First-principles data

compound  symmetry  method  result
BiNpBr6  C2/m  r2SCAN+rVV10  unit-cell volume 561.9 Å³; number of atoms in the cell 16
Ti3Mo4  I4/mmm  PET-MAD-S 1.6 (machine-learned potential)  unit-cell volume (14 atoms) 222.8 Å³; volume per atom 15.92 Å³
Ta7B2  P2/m  r²SCAN  unit-cell volume (9 atoms) 137.5 Å³; volume per atom 15.28 Å³
Cu2ZnSnSe2S2  P1  PBEsol  unit-cell volume (8 atoms) 168.3 Å³
Ni2SbSe2  P63/mmc  r2SCAN+rVV10  unit-cell volume (Z = 2) 180.5 Å³
V2Ga5  P4/mbm  PBE  unit-cell volume (Z = 2) 216.6 Å³; volume per atom 15.47 Å³
CsCaAlF6  Imma  r²SCAN  unit-cell volume (Z = 4) 581.0 Å³; volume per atom 16.14 Å³
CuCo3  P-6m2  PBE  unit-cell volume 44.54 Å³; number of formula units Z 1
MgAgAs-type ScAuSn  -  optB88-vdW  unit-cell volume 277.1 Å³; number of atoms in the cell 12; volume per atom 23.09 Å³
VNbO4  Cmm2  r²SCAN  unit-cell volume 132.6 Å³; number of formula units Z 2
Ag4SiGeSe5S  Cm  PBEsol  unit-cell volume 571.7 Å³; number of formula units Z 2
TeO3  R-3c  r²SCAN  unit-cell volume (hexagonal axes, Z = 6) 277.0 Å³